First-principles data

Crystal	Space group	Theory	Remark	Result
silver aluminium sulfide (AgAlS2)	P3m1, trigonal	CAM-B3LYP	-	conventional cell volume (4 atoms) 74.55 Å³
Hf5C	R-3m, rhombohedral	optPBE-vdW	-	conventional cell volume (hexagonal axes) 353.7 Å³; number of atoms in the cell 18; volume per atom 19.65 Å³
TiMo3S8	P-6m2, hexagonal	PBE+D3(BJ)	-	conventional cell volume 209.5 Å³; number of formula units Z 1; volume per atom 17.46 Å³
Mn2CoGa	F-43m, cubic	HSE	doubtful	conventional cell volume (Z = 4) 237.0 Å³; volume per atom 14.82 Å³